Li2PbSiSe4 (Cm)
functional: r2SCAN shifted to the HSE06 gap+SOC
theoretical onset above band gap: 0.06 eV
onset of direct absorption at 10 per μm: 2.31 eV
direct absorption at 589 nm: 6.1 per μm
efficiency of an ideal solar cell 0.5 μm thick by direct absorption: 26.0 %

Ir₂S₂BrCl (Pmm2)
functional: r2SCAN+rVV10 shifted to the HSE06 gap
theoretical onset above band gap: 0.02 eV
efficiency of an ideal solar cell 0.5 μm thick by direct absorption: 32.8 %

Cs₂SeCl₂F₄ (I4/mmm)
functional: r2SCAN+rVV10 shifted to the HSE06 gap
theoretical onset above band gap: 0.01 eV
onset of direct absorption at 10 per μm: 3.48 eV
direct absorption at 589 nm: 0.00 per μm
efficiency of an ideal solar cell 0.5 μm thick by direct absorption: 1.4 %

BaSc₂Se₄ (Pnma)
functional: r2SCAN+rVV10 shifted to the HSE06 gap
theoretical onset above band gap: 0.63 eV
onset of direct absorption at 10 per μm: 2.92 eV
direct absorption at 589 nm: 0.16 per μm
efficiency of an ideal solar cell 0.5 μm thick by direct absorption: 12.3 %

AgNiSbS₃ (P2₁2₁2₁)
functional: r2SCAN shifted to the HSE06 gap
theoretical onset above band gap: 0.17 eV
onset of direct absorption at 10 per μm: 2.11 eV
direct absorption at 589 nm: 8.8 per μm
efficiency of an ideal solar cell 0.5 μm thick by direct absorption: 23.4 %

Na2AgAlP2 (Ibam)
functional: r2SCAN shifted to the HSE06 gap
theoretical onset above band gap: 0.24 eV
onset of direct absorption at 10 per μm: 2.70 eV
direct absorption at 589 nm: 1.2 per μm
efficiency of an ideal solar cell 0.5 μm thick by direct absorption: 20.9 %

Ag(C₈H₆ON₄S)(PF₆) (Cm)
functional: r2SCAN+rVV10 shifted to the HSE06 gap
theoretical onset above band gap: 0.02 eV
onset of direct absorption at 10 per μm: 4.72 eV
direct absorption at 589 nm: 0.00 per μm
efficiency of an ideal solar cell 0.5 μm thick by direct absorption: 8.3 %

SrHgTc₂O₈ (P3̄m1)
functional: r2SCAN+rVV10 shifted to the HSE06 gap
theoretical onset above band gap: 0.00 eV
onset of direct absorption at 10 per μm: 2.75 eV
direct absorption at 589 nm: 0.00 per μm
efficiency of an ideal solar cell 0.5 μm thick by direct absorption: 12.8 %

Y₂O₂Te (Fddd)
functional: r2SCAN shifted to the HSE06 gap
theoretical onset above band gap: 0.90 eV
onset of direct absorption at 10 per μm: 4.00 eV
direct absorption at 589 nm: 0.00 per μm
efficiency of an ideal solar cell 0.5 μm thick by direct absorption: 1.7 %

Tl₂VBr₂Cl₄ (Immm)
functional: r2SCAN+U+rVV10 shifted to the HSE06 gap
theoretical onset above band gap: 0.45 eV
onset of direct absorption at 10 per μm: 2.37 eV
direct absorption at 589 nm: 1.5 per μm
efficiency of an ideal solar cell 0.5 μm thick by direct absorption: 17.1 %

BaAg2SiTe2S2 (Fmm2)
functional: r2SCAN+rVV10 shifted to the HSE06 gap
theoretical onset above band gap: 0.77 eV
onset of direct absorption at 10 per μm: 3.08 eV
direct absorption at 589 nm: 0.071 per μm
efficiency of an ideal solar cell 0.5 μm thick by direct absorption: 9.5 %

Ba₂Sb₂S₅ (Ima2)
functional: r2SCAN+rVV10 shifted to the HSE06 gap
theoretical onset above band gap: 0.15 eV
onset of direct absorption at 10 per μm: 2.15 eV
direct absorption at 589 nm: 9.2 per μm
efficiency of an ideal solar cell 0.5 μm thick by direct absorption: 27.5 %

Gd3ReO7 (Cmcm)
functional: r2SCAN shifted to the HSE06 gap
theoretical onset above band gap: 0.11 eV
onset of direct absorption at 10 per μm: 2.81 eV
direct absorption at 589 nm: 1.0 per μm
efficiency of an ideal solar cell 0.5 μm thick by direct absorption: 19.9 %

Co₉FeO₂₀ (P1̄)
functional: r2SCAN+U+rVV10 shifted to the HSE06 gap
theoretical onset above band gap: 0.09 eV
onset of direct absorption at 10 per μm: 1.74 eV
direct absorption at 589 nm: 2.8 per μm
efficiency of an ideal solar cell 0.5 μm thick by direct absorption: 25.6 %

Zn₂VWO₆ (P2₁/c)
functional: r2SCAN+U shifted to the HSE06 gap
theoretical onset above band gap: 0.26 eV
direct absorption at 589 nm: 2.8 per μm
efficiency of an ideal solar cell 0.5 μm thick by direct absorption: 25.2 %

Cs₃MoS₃ (C2/m)
functional: r2SCAN+rVV10 shifted to the HSE06 gap
theoretical onset above band gap: 0.15 eV
onset of direct absorption at 10 per μm: 1.99 eV
direct absorption at 589 nm: 14 per μm
efficiency of an ideal solar cell 0.5 μm thick by direct absorption: 19.4 %

Na₃WH₈ (I4̄2m)
functional: r2SCAN shifted to the HSE06 gap
theoretical onset above band gap: 0.13 eV
onset of direct absorption at 10 per μm: 2.75 eV
direct absorption at 589 nm: 0.00 per μm
efficiency of an ideal solar cell 0.5 μm thick by direct absorption: 3.1 %

Ba8P5H (I-4)
functional: r2SCAN+rVV10 shifted to the HSE06 gap
theoretical onset above band gap: 0.04 eV
onset of direct absorption at 10 per μm: 2.17 eV
direct absorption at 589 nm: 6.6 per μm
efficiency of an ideal solar cell 0.5 μm thick by direct absorption: 23.2 %

Ac₂O₂Te (I4/mmm)
functional: r2SCAN shifted to the HSE06 gap+SOC
theoretical onset above band gap: 0.11 eV
onset of direct absorption at 10 per μm: 3.42 eV
direct absorption at 589 nm: 0.00 per μm
efficiency of an ideal solar cell 0.5 μm thick by direct absorption: 7.1 %

Bi₂CdS₄ (C2/m)
functional: r2SCAN+rVV10 shifted to the HSE06 gap
theoretical onset above band gap: 0.33 eV
onset of direct absorption at 10 per μm: 2.62 eV
direct absorption at 589 nm: 0.00 per μm
efficiency of an ideal solar cell 0.5 μm thick by direct absorption: 14.9 %

Ag₅In₂F₁₂ (C2/m)
functional: r2SCAN shifted to the HSE06 gap
theoretical onset above band gap: 0.01 eV
onset of direct absorption at 10 per μm: 2.08 eV
direct absorption at 589 nm: 13 per μm
efficiency of an ideal solar cell 0.5 μm thick by direct absorption: 26.4 %

LiMnP (P4/nmm)
functional: r2SCAN shifted to the HSE06 gap
theoretical onset above band gap: 0.41 eV
onset of direct absorption at 10 per μm: 2.21 eV
direct absorption at 589 nm: 8.7 per μm
efficiency of an ideal solar cell 0.5 μm thick by direct absorption: 19.0 %

CsTl₂SF (P2₁/m)
functional: r2SCAN+rVV10 shifted to the HSE06 gap
theoretical onset above band gap: 0.45 eV
onset of direct absorption at 10 per μm: 2.58 eV
direct absorption at 589 nm: 2.1 per μm
efficiency of an ideal solar cell 0.5 μm thick by direct absorption: 16.2 %

Rb₂HgNpCl₆ (R3̄)
functional: r2SCAN+rVV10 shifted to the HSE06 gap
theoretical onset above band gap: 0.09 eV
onset of direct absorption at 10 per μm: 2.36 eV
direct absorption at 589 nm: 0.00 per μm
efficiency of an ideal solar cell 0.5 μm thick by direct absorption: 12.1 %